DFT results

| crystal | space group | method | remark | piezoelectric strain constant d21 [pC/N] | piezoelectric strain constant d22 [pC/N] | piezoelectric strain constant d23 [pC/N] | piezoelectric strain constant d24 [pC/N] | piezoelectric strain constant d25 [pC/N] | piezoelectric strain constant d26 [pC/N] |
|---|---|---|---|---|---|---|---|---|---|
| Ti5O9 | P1 | r²SCAN+U and HSE06 | signs depend on the cell's orientation | 0.3 | -3.5 | 1.0 | -1.5 | -2.7 | -2.9 |